VCrB4 [R3m] | r²SCAN | total spin moment: 0.00 μB/formula unit
CsTa9W4GaBi4 [No. 10] | r²SCAN | total spin moment: 0.00 μB/formula unit
BaCu10MnSb4S13 [No. 42] | r²SCAN (remark: the magnetic order is undecided) | total spin moment: 5.00 μB/formula unit
Co3Ga [No. 225] | r²SCAN+SOC | total spin moment: 4.98 μB/formula unit
BaCoInO4 [No. 140] | r²SCAN+U (remark: the magnetic order is undecided) | total spin moment: 0.00 μB/formula unit
TiTaV2O6 [No. 146] | WC (remark: another spin order may be lower) | total spin moment: 4.26 μB/formula unit
YVFe2 [No. 123] | r²SCAN | total spin moment: 2.7 μB/formula unit
BaYb2Mo4O16 [C2/c] | r²SCAN | total spin moment: 2.00 μB/formula unit
Mg2Co2Cd3 [P63/mmc] | PBE (remark: another spin order may be lower) | total spin moment: 1.83 μB/formula unit
Ce2Ni4AlSi3 [No. 115] | r²SCAN | total spin moment: 0.00 μB/formula unit
LaCuAs2 [No. 129] | r²SCAN | total spin moment: 0.00 μB/formula unit
Rb2NiF6 [Fm-3m] | r²SCAN | total spin moment: 0.00 μB/formula unit